First-principles data

| formula | symmetry | system | method | remark | result |
|---|---|---|---|---|---|
| langasite-type La$_{3}$Ga$_{5}$ZrO$_{14}$ | - | p-type carriers | r²SCAN + spin-orbit coupling | - | thermoelectric power (TEP) at 900 K with doping of 1e+18 per cubic centimetre 832 μV/K; thermoelectric power (TEP) at 900 K with doping of 1e+19 per cubic centimetre 634 μV/K; thermoelectric power (TEP) at 900 K with doping of 1e+20 per cubic centimetre 436 μV/K; thermoelectric power (TEP) at 900 K with doping of 1e+21 per cubic centimetre 237 μV/K |
| In$_{7}$GaO$_{12}$ | #15 | p-type carriers | HSE06 + spin-orbit coupling | The holes are so heavy that they may hop rather than move in bands, which the calculation assumes | thermoelectric power (TEP) at 900 K with doping of 1e+18 per cubic centimetre 877 μV/K; thermoelectric power (TEP) at 900 K with doping of 1e+19 per cubic centimetre 679 μV/K; thermoelectric power (TEP) at 900 K with doping of 1e+20 per cubic centimetre 481 μV/K; thermoelectric power (TEP) at 900 K with doping of 1e+21 per cubic centimetre 282 μV/K |
| InSe$_{2}$ | #12 | electrons as charge carriers | r²SCAN + spin-orbit coupling | The undoped crystal's own electrons and holes change the coefficient by 10 μV/K or more up to 10¹⁸ per cm³ at 600 K and up to 10¹⁹ at 900 K, and the second set's often at heavier doping and lower temperature too. Those values hang on the gap, and on giving electrons and holes the same relaxation time. r2SCAN usually makes a gap too narrow. HSE06 gives these bands a gap of 0.87 eV | thermoelectric power (TEP) at 900 K with doping of 1e+18 per cubic centimetre -168 μV/K; thermoelectric power (TEP) at 900 K with doping of 1e+19 per cubic centimetre -314 μV/K; thermoelectric power (TEP) at 900 K with doping of 1e+20 per cubic centimetre -213 μV/K; thermoelectric power (TEP) at 900 K with doping of 1e+21 per cubic centimetre -107 μV/K |
| lithium titanium silicate | #129 | p-type carriers | HSE06 + spin-orbit coupling | - | thermoelectric power (TEP) at 900 K with doping of 1e+18 per cubic centimetre 719 μV/K; thermoelectric power (TEP) at 900 K with doping of 1e+19 per cubic centimetre 521 μV/K; thermoelectric power (TEP) at 900 K with doping of 1e+20 per cubic centimetre 326 μV/K; thermoelectric power (TEP) at 900 K with doping of 1e+21 per cubic centimetre 160 μV/K |
| skutterudite rhodium triantimonide | - | p-type carriers | r²SCAN + spin-orbit coupling | The undoped crystal's own electrons and holes change the coefficient by 10 μV/K or more up to 10¹⁸ per cm³ at 300 K, up to 10¹⁹ at 600 K and up to 10¹⁹ at 900 K, and the second set's often at heavier doping and lower temperature too. Those values hang on the gap, and on giving electrons and holes the same relaxation time. HSE06 gives these bands a gap of 0.09 eV | thermoelectric power (TEP) at 900 K with doping of 1e+18 per cubic centimetre 37 μV/K; thermoelectric power (TEP) at 900 K with doping of 1e+19 per cubic centimetre 59 μV/K; thermoelectric power (TEP) at 900 K with doping of 1e+20 per cubic centimetre 90 μV/K |
| Ba$_{2}$Nb$_{2}$O$_{7}$ | #12 | p-type carriers | r²SCAN + spin-orbit coupling | - | thermoelectric power (TEP) at 900 K with doping of 1e+18 per cubic centimetre 822 μV/K; thermoelectric power (TEP) at 900 K with doping of 1e+19 per cubic centimetre 624 μV/K; thermoelectric power (TEP) at 900 K with doping of 1e+20 per cubic centimetre 426 μV/K; thermoelectric power (TEP) at 900 K with doping of 1e+21 per cubic centimetre 230 μV/K |
| In(TeO$_{3}$)Cl | #14 | p-type carriers | r²SCAN + spin-orbit coupling | - | thermoelectric power (TEP) at 900 K with doping of 1e+18 per cubic centimetre 817 μV/K; thermoelectric power (TEP) at 900 K with doping of 1e+19 per cubic centimetre 619 μV/K; thermoelectric power (TEP) at 900 K with doping of 1e+20 per cubic centimetre 421 μV/K; thermoelectric power (TEP) at 900 K with doping of 1e+21 per cubic centimetre 228 μV/K |
| BiB2O4F | P32 | holes | r²SCAN + spin-orbit coupling | The holes are so heavy that they may hop rather than move in bands, which the calculation assumes | thermoelectric power (TEP) at 900 K with doping of 1e+18 per cubic centimetre 850 μV/K; thermoelectric power (TEP) at 900 K with doping of 1e+19 per cubic centimetre 651 μV/K; thermoelectric power (TEP) at 900 K with doping of 1e+20 per cubic centimetre 453 μV/K; thermoelectric power (TEP) at 900 K with doping of 1e+21 per cubic centimetre 253 μV/K |
| TeSe$_{3}$O | #1 | p-type carriers | HSE06 + spin-orbit coupling | - | thermoelectric power (TEP) at 900 K with doping of 1e+18 per cubic centimetre 743 μV/K; thermoelectric power (TEP) at 900 K with doping of 1e+19 per cubic centimetre 545 μV/K; thermoelectric power (TEP) at 900 K with doping of 1e+20 per cubic centimetre 347 μV/K; thermoelectric power (TEP) at 900 K with doping of 1e+21 per cubic centimetre 152 μV/K |
| Rb$_{2}$PbO$_{3}$ | #36 | p-type carriers | r²SCAN + spin-orbit coupling | The holes are so heavy that they may hop rather than move in bands, which the calculation assumes | thermoelectric power (TEP) at 900 K with doping of 1e+18 per cubic centimetre 872 μV/K; thermoelectric power (TEP) at 900 K with doping of 1e+19 per cubic centimetre 674 μV/K; thermoelectric power (TEP) at 900 K with doping of 1e+20 per cubic centimetre 475 μV/K; thermoelectric power (TEP) at 900 K with doping of 1e+21 per cubic centimetre 276 μV/K |
| Y3ScO6 | Ia-3 | holes | r²SCAN + spin-orbit coupling | The holes are so heavy that they may hop rather than move in bands, which the calculation assumes | thermoelectric power (TEP) at 900 K with doping of 1e+18 per cubic centimetre 843 μV/K; thermoelectric power (TEP) at 900 K with doping of 1e+19 per cubic centimetre 645 μV/K; thermoelectric power (TEP) at 900 K with doping of 1e+20 per cubic centimetre 446 μV/K; thermoelectric power (TEP) at 900 K with doping of 1e+21 per cubic centimetre 248 μV/K |
| CdIn$_{2}$GeAs$_{4}$ | #121 | p-type carriers | HSE06 + spin-orbit coupling | - | thermoelectric power (TEP) at 900 K with doping of 1e+18 per cubic centimetre 17 μV/K; thermoelectric power (TEP) at 900 K with doping of 1e+19 per cubic centimetre 398 μV/K; thermoelectric power (TEP) at 900 K with doping of 1e+20 per cubic centimetre 238 μV/K; thermoelectric power (TEP) at 900 K with doping of 1e+21 per cubic centimetre 104 μV/K |